Calculated properties

Within DFT-r2SCAN, Sc3IrPd2Sn3 (space group P-62m) is found to have a λ_dip (reflectance) of 430 nm and a minimum reflectance of the dip of 42 %. Within DFT-r2SCAN, MgHf2Zr (space group P4mm) is found to have a λ_dip (reflectance) of 460 nm and a minimum reflectance of the dip of 54 %. Within DFT-r2SCAN, Zr6CN (space group #163) is found to have a λ_dip (reflectance) of 740 nm and a minimum reflectance of the dip of 51 %. MnPt2 (space group Cmcm) was studied in DFT-r2SCAN, where its λ_dip (reflectance) equals 390 nm and its minimum reflectance of the dip equals 55 %. Within DFT-r2SCAN, RuPdAs (space group F-43m) is found to have a λ_dip (reflectance) of 400 nm and a minimum reflectance of the dip of 39 %. Ti3Rh2In3 (space group P-62m) was studied in DFT-r2SCAN, where its λ_dip (reflectance) equals 390 nm and its minimum reflectance of the dip equals 47 %. LaAuZnAl2 (space group I-4m2) was studied in DFT-r2SCAN, where its λ_dip (reflectance) equals 670 nm and its minimum reflectance of the dip equals 48 %. Within DFT-r2SCAN, CaMoRuP2 (space group #119) is found to have a λ_dip (reflectance) of 560 nm and a minimum reflectance of the dip of 40 %.